r²SCAN with HSE06 band edges predicts that the Ti_Nb defect in Li2TaNbO6 (space group R3) has an unpaired electron count at charge +3 of 0.00, an unpaired electron count at charge +2 of 1, an unpaired electron count at charge +1 of 0.00 and an unpaired electron count at charge -1 of 0.00.
GW (G0W0@HSE06) gives CuAgCdGeS2Te2 (space group C2) (constrained to the CuAgCdSiS2Te2 lattice) a calculated Eg of 0.9 eV.
r²SCAN+rVV10 gives C24H24N2O8 (space group P-1) a CBM effective mass of 4.80 m_e.
r²SCAN + spin-orbit coupling gives thorium(IV) nitride (space group R-3m) an intrinsic Saa(900 K) of 166 μV K⁻¹ and a Seebeck coefficient along c at zero doping and T = 900 K of -1090 μV K⁻¹.
DFT (PBEsol) gives CdH4O2Br2 (space group C2/m) an average of the 2 shortest interatomic distances from the Cd site of 2.272 Å.
r²SCAN+U predicts that BaFeF5 (space group P21/c) (absolute temperature 300 K) has a κL,a of 1.2 W/m·K, a lattice thermal conductivity along the b axis of 1.1 W/m·K and a κL along c of 1.2 W/m·K.
r²SCAN+rVV10 predicts that Y2Br5 (space group P21/m) has a net magnetization of 0.0 μ_B/atom.
DFT (r2SCAN) gives Pt2AuZn4 (space group Cmmm) a first-neighbor distance r(Zn–Zn) of 2.54 Å, a distance between the nearest platinum and zinc atoms of 2.62 Å and a distance between the nearest gold and zinc atoms of 2.63 Å.
DFT (r2SCAN) predicts that TaRh2Pt4 (space group C2/m) has a CIELAB lightness of 85, a color coordinate a* of 1, a b* (CIELAB color) of 3 and a C* of 3.
r²SCAN+rVV10 gives the Pb_In defect in InAlS2 (space group Pnma) (25% Pb doping) a lattice parameter a of 7.848 Å, a unit-cell edge length b of 3.654 Å, a unit-cell edge length c of 12.96 Å, a mean dopant–neighbour distance over the 2 closest atoms of 3.017 Å and a ΔV/V (per-atom volumes) of -2.171 %.
DFT (r2SCAN) predicts that Ru2Sb3P (space group Pm) has an energy above the ground-state hull of 88 meV/atom, a cohesive energy of 4.23 eV/atom, a ρ of 8.37 g/cm^3 and an energy of formation including the spin-orbit interaction of -0.296 eV/atom.
r²SCAN+rVV10 with HSE06 band edges gives trigonal MgCl2(0001) on trigonal Te(10-10) a barrier height for holes going from the film to the substrate of -4.27 eV and a barrier height for electrons going from the substrate to the film of 2.32 eV.
r²SCAN+U gives Mg3V5O4(BO3)4 (space group P1) an energy above the ground-state hull of 7 meV/atom and a ρ of 3.85 g/cm^3.
PBEsol+D3(BJ) predicts that MgCdZnSe3(010) surface (space group Imm2) (thickness t = 6.2 Å) (remark: doubtful: it includes the strain energy of another functional's geometry) has a surface energy γ of 0.6 J m-2.
vdW-DF-cx gives BiTeF (space group P3m1) (remark: without LO-TO splitting) a highest optical phonon frequency at Γ of 183 cm⁻¹.
r²SCAN+rVV10 predicts that Tb4Bi3 (space group I-43d) has a Tb local moment (4f moments not included) of 0.31 μ_B and a Bi local moment (4f moments not included) of -0.04 μ_B.
DFT (r2SCAN) predicts that Hf3CoGe3 (space group C2/m) has a net magnetization of 0.0 μ_B/atom.
rVV10 predicts that In5GaSe3S3 (space group P3m1) (+2.25% biaxial strain in the (0001) plane, other dimensions held) has a strain energy per atom of 7.768 meV/atom and a ⟨σ∥⟩ (tension positive) of 1.875 GPa.
AM05 gives Mn3HgSe2Te2 (space group P3m1) (remark: not the ground state) a heat of formation of -0.1 eV/atom.
DFT (r2SCAN) gives Ti3Pd (space group P4/mmm) (NM calculation) an atomic volume of 16 A^3/atom.
DFT (r2SCAN) gives SrPd4Bi2 (space group P42/mnm) a calculated band gap in the presence of spin-orbit coupling of 0.00 eV.
DFT (r2SCAN) predicts that CaCrIrO6 (space group P-31c) has an atomic volume of 12 A^3/atom.
r²SCAN+rVV10 gives RbNaHfTe3 (space group C2/c) a distance between the nearest hafnium and tellurium atoms of 2.69 Å, a distance between the nearest sodium and tellurium atoms of 3.00 Å and a distance between the nearest rubidium and tellurium atoms of 3.78 Å.
GW (G0W0@r²SCAN) predicts that La3AgO6 (space group P2/m) has a calculated direct band gap of 2.827 eV.